At the r²SCAN level, Ac5O12Os2 [No. 12] shows a cell volume (Z = 2) of 625.5 Å³.
At the GGA-PBE level, C2ErFe17Sm [No. 8] shows a unit cell volume (42 atoms) of 530.0 Å³.
According to DFT-LDA, ordered Mg0.2Cd0.8S0.4Te0.6 [No. 160] has a volume of the unit cell (hexagonal axes) of 870.9 Å³ and a number of atoms in the cell of 30.
According to r2SCAN+rVV10, IrTeBr [C2/m] has a unit cell volume (12 atoms) of 304.1 Å³ and a volume per atom of 25.34 Å³.
At the GGA-PBE level, AlFe3 [No. 194] shows a cell volume (Z = 2) of 97.12 Å³.
According to GGA-PBE, CuPt-ordered InSb0.5As0.5 [No. 160] has a unit cell volume (hexagonal axes) of 396.4 Å³, a number of atoms in the cell of 12 and a volume per atom of 33.04 Å³.
According to GFN1-xTB (tight binding), AsIn3P2 [No. 44] has a volume of the unit cell (12 atoms) of 324.2 Å³.
At the GGA-PBEsol level, AsAu6PS6 [No. 146] shows a unit cell volume (hexagonal axes) of 861.4 Å³ and a number of formula units Z of 3.
At the r²SCAN level, Kurrol's salt (NaO3P) [No. 14] shows a cell volume V of 516.8 Å³, a number of atoms in the cell of 40 and a volume per atom of 12.92 Å³.
According to MEAM (force field), Fe2Ni [Fmmm] has a unit cell volume of 139.4 Å³ and a number of formula units Z of 4.
According to r²SCAN, hexagonal BiK3 [No. 194] has a unit cell volume (8 atoms) of 361.8 Å³ and a volume per atom of 45.23 Å³.
At the GGA-PBE level, Mo5Nb [No. 65] shows a unit cell volume (12 atoms) of 195.3 Å³.
At the PET-OMat-S (machine-learned potential) level, Mn4VWZr2 [No. 166] shows a unit cell volume (hexagonal axes, Z = 3) of 342.7 Å³.
At the r²SCAN level, O2Zr [No. 125] shows a unit-cell volume (12 atoms) of 134.1 Å³.
According to r2SCAN+rVV10, ordered BaS0.25Se0.75 [No. 65] has a cell volume of 563.7 Å³ and a number of atoms in the cell of 16.
According to r²SCAN, Fe2Li5N4 [No. 5] has a unit-cell volume of 206.6 Å³, a number of atoms in the cell of 22 and a volume per atom of 9.390 Å³.
At the GGA-PBEsol level, Ca2CuPt3 [No. 166] shows a unit-cell volume (hexagonal axes, 18 atoms) of 318.2 Å³.
According to GGA-PBEsol, KSe3 [No. 5] has a cell volume V of 506.3 Å³ and a number of formula units Z of 4.
According to r²SCAN, CGa2S [No. 156] has a unit cell volume (Z = 1) of 64.42 Å³.
According to r2SCANh, Cu16Ga16S15Se16Te [No. 3] has a unit-cell volume of 1305 Å³ and a number of formula units Z of 1.
According to WC, Pb2SrTe3 [No. 164] has a unit-cell volume of 206.7 Å³ and a number of formula units Z of 1.
According to r²SCAN, AgAu3Ga4Y2 [No. 115] has a unit-cell volume of 195.4 Å³ and a number of atoms in the cell of 10.
At the r2SCAN+U level, CuLiO2 [No. 141] shows a cell volume V of 291.8 Å³ and a number of formula units Z of 8.
According to MACE-MPA-0 (machine-learned potential), Cs2SrS2O8 [R-3m] has a cell volume (hexagonal axes) of 674.7 Å³ and a number of atoms in the cell of 39.